First-principles data

Task: estimate the DFT (r2SCAN) result for orthorhombic intermetallic LaRh2Ga5 (space group #71).
Answer: mean Bader basin volume (La) 22.9 Å³, mean Bader basin volume (Rh) 20.5 Å³ and mean Bader basin volume (Ga) 16.3 Å³

Task: estimate the r²SCAN+rVV10 result for monoclinic potassium protactinium bromide KPaBr5 (space group #15).
Answer: mean Bader basin volume (K) 23.5 Å³, mean Bader basin volume (Pa) 20.9 Å³ and mean Bader basin volume (Br) 41.5 Å³

Q: What does r²SCAN+U give for CrTaNbO6 (space group P42nm)?
A: The mean Bader basin volume (Cr) is 7.8 Å³, the mean Bader basin volume (Ta) is 9.2 Å³, the mean Bader basin volume (Nb) is 10.0 Å³ and the mean Bader basin volume (O) is 12.3 Å³.

Task: estimate the DFT (r2SCAN) result for tetragonal SnPdNiLaSb (space group #129).
Answer: mean Bader basin volume (La) 22.8 Å³, mean Bader basin volume (Ni) 15.2 Å³, mean Bader basin volume (Pd) 22.6 Å³, mean Bader basin volume (Sn) 22.2 Å³ and mean Bader basin volume (Sb) 24.5 Å³

Task: estimate the r²SCAN+U result for monoclinic Na3VCO7P (space group #11).
Answer: mean Bader basin volume (Na) 8.5 Å³, mean Bader basin volume (V) 10.7 Å³, mean Bader basin volume (C) 3.6 Å³, mean Bader basin volume (P) 2.8 Å³ and mean Bader basin volume (O) 15.8 Å³

Task: estimate the DFT (r2SCAN) result for Sr2Ru3O10 (space group P-1).
Answer: mean Bader basin volume (Sr) 17.6 Å³, mean Bader basin volume (Ru) 9.8 Å³ and mean Bader basin volume (O) 13.5 Å³

Task: estimate the DFT (r2SCAN) result for monoclinic protactinium plutonium sulfide Pa2Pu2S7 (space group #8).
Answer: mean Bader basin volume (Pa) 19.0 Å³, mean Bader basin volume (Pu) 20.0 Å³ and mean Bader basin volume (S) 23.5 Å³

Q: What does r²SCAN+U give for monoclinic chromium zirconium oxide CrZrO4 (space group #13)?
A: The mean Bader basin volume (Cr) is 7.0 Å³, the mean Bader basin volume (Zr) is 9.7 Å³ and the mean Bader basin volume (O) is 11.2 Å³.

Q: What does DFT (r2SCAN) give for beta-lithium boron nitride?
A: The mean Bader basin volume (Li) is 3.2 Å³, the mean Bader basin volume (B) is 3.3 Å³ and the mean Bader basin volume (N) is 21.4 Å³.

Task: estimate the DFT (r2SCAN) result for tetragonal intermetallic CrPd9Zn2 (space group #123).
Answer: mean Bader basin volume (Cr) 10.6 Å³, mean Bader basin volume (Pd) 15.8 Å³ and mean Bader basin volume (Zn) 11.2 Å³

Task: estimate the DFT (r2SCAN) result for La9B3C6I5 (space group Pmmn).
Answer: mean Bader basin volume (La) 23.8 Å³, mean Bader basin volume (B) 7.8 Å³, mean Bader basin volume (C) 19.0 Å³ and mean Bader basin volume (I) 41.8 Å³

Task: estimate the DFT (r2SCAN) result for tetragonal intermetallic SrMgZnSn2 (space group #129).
Answer: mean Bader basin volume (Sr) 21.3 Å³, mean Bader basin volume (Mg) 8.0 Å³, mean Bader basin volume (Zn) 19.9 Å³ and mean Bader basin volume (Sn) 40.4 Å³

Q: What does DFT (r2SCAN) give for tetragonal lanthanum palladium bismuth arsenide LaPd2BiAs (space group #129)?
A: The mean Bader basin volume (La) is 23.4 Å³, the mean Bader basin volume (Pd) is 20.5 Å³, the mean Bader basin volume (Bi) is 26.9 Å³ and the mean Bader basin volume (As) is 20.2 Å³.

Q: What does DFT (r2SCAN) give for orthorhombic intermetallic Ba3Pt2Zn2 (space group #71)?
A: The mean Bader basin volume (Ba) is 29.2 Å³, the mean Bader basin volume (Pt) is 36.2 Å³ and the mean Bader basin volume (Zn) is 21.7 Å³.

Task: estimate the DFT (r2SCAN) result for TaVMn2 (space group P4/mmm).
Answer: mean Bader basin volume (Ta) 14.1 Å³, mean Bader basin volume (V) 10.2 Å³ and mean Bader basin volume (Mn) 13.7 Å³

Q: What does DFT (r2SCAN) give for orthorhombic samarium manganese silicide SmMnSi2 (space group #63)?
A: The mean Bader basin volume (Sm) is 18.3 Å³, the mean Bader basin volume (Mn) is 13.7 Å³ and the mean Bader basin volume (Si) is 19.9 Å³.

Task: estimate the DFT (r2SCAN) result for La3Ni2As2N3 (space group I4/mmm).
Answer: mean Bader basin volume (La) 20.2 Å³, mean Bader basin volume (Ni) 12.4 Å³, mean Bader basin volume (As) 16.3 Å³ and mean Bader basin volume (N) 15.7 Å³

Q: What does r²SCAN+rVV10 give for orthorhombic lanthanum copper telluride La3Cu2Te7 (space group #40)?
A: The mean Bader basin volume (La) is 22.5 Å³, the mean Bader basin volume (Cu) is 15.6 Å³ and the mean Bader basin volume (Te) is 38.7 Å³.

Q: What does r²SCAN+rVV10 give for C10H4O2S4 (space group P-1)?
A: The mean Bader basin volume (C) is 9.5 Å³, the mean Bader basin volume (H) is 6.1 Å³, the mean Bader basin volume (O) is 18.1 Å³ and the mean Bader basin volume (S) is 24.0 Å³.

Task: estimate the DFT (r2SCAN) result for hexagonal calcium rhodium silicide Ca2Rh3Si (space group #194).
Answer: mean Bader basin volume (Ca) 12.4 Å³, mean Bader basin volume (Rh) 21.1 Å³ and mean Bader basin volume (Si) 14.4 Å³

Task: estimate the DFT (r2SCAN) result for monoclinic intermetallic Ba4In3 (space group #15).
Answer: mean Bader basin volume (Ba) 35.2 Å³ and mean Bader basin volume (In) 47.3 Å³

Q: What does DFT (r2SCAN) give for orthorhombic intermetallic Hf2ZrCo (space group #63)?
A: The mean Bader basin volume (Hf) is 19.6 Å³, the mean Bader basin volume (Zr) is 18.2 Å³ and the mean Bader basin volume (Co) is 20.5 Å³.

Q: What does DFT (r2SCAN) give for Ni2Au2Zn3 (space group C2/m)?
A: The mean Bader basin volume (Ni) is 12.0 Å³, the mean Bader basin volume (Au) is 19.0 Å³ and the mean Bader basin volume (Zn) is 11.4 Å³.

Q: What does DFT (r2SCAN) give for tetragonal intermetallic NiAu4Zn5 (space group #123)?
A: The mean Bader basin volume (Ni) is 12.6 Å³, the mean Bader basin volume (Au) is 19.7 Å³ and the mean Bader basin volume (Zn) is 11.3 Å³.

Task: estimate the DFT (r2SCAN) result for Ba2Pt3Zn5 (space group Ibam).
Answer: mean Bader basin volume (Ba) 24.6 Å³, mean Bader basin volume (Pt) 26.6 Å³ and mean Bader basin volume (Zn) 16.3 Å³

Task: estimate the r²SCAN+rVV10 result for triclinic FeC3O3S (space group #2).
Answer: mean Bader basin volume (Fe) 9.8 Å³, mean Bader basin volume (C) 10.4 Å³, mean Bader basin volume (O) 19.2 Å³ and mean Bader basin volume (S) 26.5 Å³

Q: What does r²SCAN+rVV10 give for C16H8BrClF3NO (space group P-1)?
A: The mean Bader basin volume (C) is 9.7 Å³, the mean Bader basin volume (H) is 6.4 Å³, the mean Bader basin volume (O) is 13.9 Å³, the mean Bader basin volume (N) is 16.4 Å³, the mean Bader basin volume (Br) is 32.6 Å³ and the mean Bader basin volume (Cl) is 28.9 Å³.

Task: estimate the DFT (r2SCAN) result for orthorhombic intermetallic Y2Zn (space group #62).
Answer: mean Bader basin volume (Y) 20.3 Å³ and mean Bader basin volume (Zn) 37.0 Å³

Task: estimate the DFT (r2SCAN) result for rhombohedral intermetallic Ba6RhPdAu2 (space group #146).
Answer: mean Bader basin volume (Ba) 37.5 Å³, mean Bader basin volume (Rh) 44.5 Å³, mean Bader basin volume (Pd) 45.8 Å³ and mean Bader basin volume (Au) 47.6 Å³

Task: estimate the DFT (r2SCAN) result for monoclinic lithium aluminum osmium oxide Li4AlOsO6 (space group #5).
Answer: mean Bader basin volume (Li) 2.9 Å³, mean Bader basin volume (Al) 3.2 Å³, mean Bader basin volume (Os) 10.6 Å³ and mean Bader basin volume (O) 13.0 Å³

Task: estimate the DFT (r2SCAN) result for tetragonal intermetallic CuIn4 (space group #123).
Answer: mean Bader basin volume (Cu) 16.4 Å³ and mean Bader basin volume (In) 25.7 Å³

Q: What does r²SCAN+rVV10 give for Ba12GaSi3S20 (space group Pm)?
A: The mean Bader basin volume (Ba) is 26.3 Å³, the mean Bader basin volume (Ga) is 11.4 Å³, the mean Bader basin volume (Si) is 5.2 Å³ and the mean Bader basin volume (S) is 31.3 Å³.